## ZnHfN2 (I-42d), (001) biaxial strain, ε∥ = +2.4%, ε⊥ = 0
r2SCAN+D3(BJ) results
minimum optical phonon frequency ω_min at the Γ point (imaginary modes negative): 139.2 cm^-1
average high-frequency dielectric constant: 6.223
direction-averaged n(0): 2.495
optical birefringence (extraordinary minus ordinary): 0.038

## CGe9Si2 (P3m1)
PET-MAD-S 1.6 (machine-learned potential) results
minimum optical phonon frequency ω_min at the Γ point (imaginary modes negative): 43.75 cm^-1

## Ca2InGaN2 (P4mm), under an applied pressure of 9 GPa
DFT (PBEsol) results
minimum optical phonon frequency ω_min at the Γ point (imaginary modes negative): 119.2 cm^-1

## IrTaO4 (I41md)
SevenNet-l3i5 (machine-learned potential) results
minimum optical phonon frequency ω_min at the Γ point (imaginary modes negative): 98.39 cm^-1

## NaFeS3 (R-3), (0001) plane strained biaxially by +2%
DFT (PBEsol) results
minimum optical phonon frequency ω_min at the Γ point (imaginary modes negative): 61.71 cm^-1

## Cs2Au6Se3S (Cm), using the Fr2Au6Se3S cell parameters
DFT (PBEsol) results
minimum optical phonon frequency ω_min at the Γ point (imaginary modes negative): 15.54 cm^-1
average high-frequency dielectric constant: 6.279
direction-averaged n(0): 2.506

## tetragonal scheelite BiVO4 (I41/a), +1% uniaxial strain along [001]
r2SCAN+D3(BJ) results
minimum optical phonon frequency ω_min at the Γ point (imaginary modes negative): 60.64 cm^-1
average high-frequency dielectric constant: 6.460
direction-averaged n(0): 2.542
optical birefringence (extraordinary minus ordinary): -0.205
measured: unstrained BiVO4 (phase not stated): refractive index = 2.45 (at 670 nm, mean index)

## Ge4Se3Te (Cmmm)
DFT-LDA results
minimum optical phonon frequency ω_min at the Γ point (imaginary modes negative): -97.78 cm^-1